First-principles data

When InPd2Ca5 (I4/mcm) is calculated with DFT-r2SCAN, the E above hull is 0.0 meV per atom, the cohesive energy of the solid is 3.22 eV atom⁻¹, the Fermi-level density of states is 0.28 per eV per atom, the unrenormalised electronic heat capacity coefficient is 5.28 mJ/(mol K²) and the density is 3.88 g/cm³.